Simulation summary

r2SCAN gives the cobalt gallium oxide Co2GaO6 in #136 a D_calc of 5.77 g/cm³, an energy relative to competing phases of 127 meV atom⁻¹, a cohesive energy (E_coh) of 4.46 eV/atom and a DOS at EF of 0.30 per eV per atom.
r2SCAN gives WC-type MoP a D_calc of 7.31 g/cm³, an energy relative to competing phases of -114 meV atom⁻¹, a cohesive energy (E_coh) of 5.22 eV/atom and a DOS at EF of 0.37 per eV per atom. Experiment gives it a density of 7.34 g/cm³.
r2SCAN predicts that a-Cu31Zr19Ir18B32 (at.%) (remark: a learned potential made the glass) has a material density of 9.827 g/cm³, an average coordination number of 10.9, an average bond length d_avg of 2.564 angstrom and an energy of formation of -0.274 eV/atom.
r2SCAN predicts that a-Ta38Ni26W14B22 (at.%) (remark: a learned potential made the glass) has a material density of 14.008 g/cm³ and an energy of formation of -0.133 eV/atom.
r2SCAN gives BaCaBe4N4 in P4/nbm a D_calc of 3.77 g/cm³, an energy relative to competing phases of -3 meV atom⁻¹ and a cohesive energy (E_coh) of 5.06 eV/atom.
r2SCAN predicts that intermetallic Mo3Mn in #123 has a D_calc of 9.47 g/cm³, an energy relative to competing phases of 104 meV atom⁻¹, a cohesive energy (E_coh) of 4.93 eV/atom and a DOS at EF of 0.73 per eV per atom.
r2SCAN gives the strontium titanium ruthenium oxide SrTiRuO6 in #3 a D_calc of 4.51 g/cm³.
r2SCAN+rVV10 gives YBi2O4Br in P4/mmm a D_calc of 7.90 g/cm³, an energy relative to competing phases of -83 meV atom⁻¹ and a cohesive energy (E_coh) of 5.02 eV/atom.
r2SCAN+U predicts that the strontium nickel oxide Sr3NiO4 in #139 has a D_calc of 5.26 g/cm³ and an energy relative to competing phases of 175 meV atom⁻¹.
r2SCAN predicts that Ba1 Mo1 O6 P1 in #149 (remark: not the ground state) has a D_calc of 4.860 g/cm³, an average nearest-neighbour interatomic distance of 1.856 angstrom, a cell parameter a of 5.005 angstrom, a cell length c of 5.673 angstrom and a ⟨d⟩ from the P site to its 6 NNs of 1.720 angstrom.
r2SCAN predicts that the potassium copper antimonide KCu3Sb2 in #12 has a D_calc of 5.99 g/cm³, an energy relative to competing phases of 45 meV atom⁻¹, a cohesive energy (E_coh) of 3.09 eV/atom and a DOS at EF of 0.34 per eV per atom.
r2SCAN+rVV10 gives amorphous Ge28In18Se54 (remark: a learned potential made the glass) a material density of 5.13 g/cm³.